Simulation summary

BiAl2S4 (P4/nnc) was studied in r2SCAN, where its shear modulus equals 21 GPa and its tensile modulus equals 50 GPa.
intermetallic Mg8Ni2Pd (C2/m, #12) was studied in r2SCAN, where its shear modulus equals 16.5 GPa, its tensile modulus equals 44.9 GPa, its Poisson ratio equals 0.36, its calculated density equals 3.61 g/cm³, its K equals 46.7 GPa and its elastic anisotropy (universal index) equals 46.
Within r2SCAN+rVV10, the lithium copper zirconium selenide Li2Cu2ZrSe4 (C2/m, #12) is found to have a shear modulus of 20 GPa and a tensile modulus of 52 GPa.
Within r2SCAN, Gd3InO6 (R-3) is found to have a shear modulus of 55.2 GPa, a tensile modulus of 147 GPa, a Poisson ratio of 0.33, a calculated density of 7.53 g/cm³, a K of 146 GPa and an elastic anisotropy (universal index) of 0.30.
Within r2SCAN, RbLi6SbO6 (R-3m, #166) is found to have a shear modulus of 62.4 GPa, a tensile modulus of 154 GPa, a Poisson ratio of 0.24, a calculated density of 4.02 g/cm³, a K of 97.5 GPa and an elastic anisotropy (universal index) of 0.42.
Within r2SCAN, Mn2MoSe4 (P1) is found to have a shear modulus of 19.9 GPa, a tensile modulus of 49.4 GPa, a Poisson ratio of 0.24, a calculated density of 5.59 g/cm³, a K of 31.7 GPa and an elastic anisotropy (universal index) of 1.4.
the calcium silver antimonide Ca5Ag2Sb (I4/mcm, #140) was studied in r2SCAN, where its shear modulus equals 17.8 GPa, its tensile modulus equals 45.5 GPa, its Poisson ratio equals 0.28, its calculated density equals 3.75 g/cm³, its K equals 34.0 GPa and its elastic anisotropy (universal index) equals 0.71.
Within r2SCAN, Cs2CeO3 (Cmc21) is found to have a shear modulus of 13.9 GPa, a tensile modulus of 37.0 GPa, a Poisson ratio of 0.33, a calculated density of 5.22 g/cm³, a K of 36.8 GPa and an elastic anisotropy (universal index) of 1.7.
CuAsSe (Pnma, #62) was studied in r2SCAN+rVV10, where its shear modulus equals 27 GPa and its tensile modulus equals 71 GPa.
the lead lanthanum oxide PbLa2O2 (I4/mmm, #139) was studied in r2SCAN, where its shear modulus equals 30.4 GPa and its tensile modulus equals 77 GPa.
Within r2SCAN, intermetallic SrLaGa2 (Amm2, #38) is found to have a shear modulus of 24.3 GPa, a tensile modulus of 60.7 GPa, a Poisson ratio of 0.25, a calculated density of 5.16 g/cm³, a K of 39.3 GPa and an elastic anisotropy (universal index) of 0.81.
Within r2SCAN, intermetallic TiTaMn2 (P4/mmm, #123) is found to have a shear modulus of 83.7 GPa, a tensile modulus of 221 GPa, a Poisson ratio of 0.32, a calculated density of 10.3 g/cm³, a K of 201 GPa and an elastic anisotropy (universal index) of 0.68.
the nickel aluminum germanide Ni2AlGe3 (C222_1, #20) was studied in r2SCAN, where its shear modulus equals 82.8 GPa, its tensile modulus equals 206 GPa, its Poisson ratio equals 0.24, its calculated density equals 7.00 g/cm³, its K equals 133 GPa and its elastic anisotropy (universal index) equals 0.03.
Within r2SCAN, intermetallic NbRh2Cu (P4/mmm, #123) is found to have a shear modulus of 105 GPa, a tensile modulus of 275 GPa, a Poisson ratio of 0.31, a calculated density of 10.7 g/cm³, a K of 239 GPa and an elastic anisotropy (universal index) of 0.43.
Within r2SCAN, gamma-TeO2 (P212121) is found to have a shear modulus of 29.1 GPa, a tensile modulus of 64.5 GPa, a Poisson ratio of 0.11, a calculated density of 5.57 g/cm³, a K of 27.5 GPa and an elastic anisotropy (universal index) of 1.0. Experiment gives TeO2 (P41212) a Young's modulus of 45 GPa. Experiment gives TeO2 (amorphous) a shear modulus of 20.6 GPa (298 K, ultrasonic). Experiment gives TeO2 (paratellurite, P41212) a bulk modulus of 44.4 GPa (powder, isothermal, diamond anvil cell XRD). Experiment gives TeO2 (tetragonal, P41212) a Poisson's ratio of 0.314 (298 K, Hill average from single-crystal constants, ultrasonic pulse) and a density of 5.99 g/cm³ (298 K, X-ray density).
Within r2SCAN+U+rVV10, the nickel vanadium technetium oxide NiVTcO7 (P-3, #147) is found to have a shear modulus of 40 GPa and a tensile modulus of 98 GPa.